First-principles data

Formula  Symmetry  Method  Occupation n_4d per Ag atom  Mean energy of the filled silver 4d states measured from the valence band edge [eV]  Occupation n_5d per Ce atom  Occupation n_4f per Ce atom  Mean energy of the filled cerium 4f states measured from the valence band edge [eV]  Occupation n_5s per Te atom
CeAgTeSe  R$\bar{3}$m  r²SCAN+rVV10  9.9  -4.52  1.8  1.2  -0.33  1.7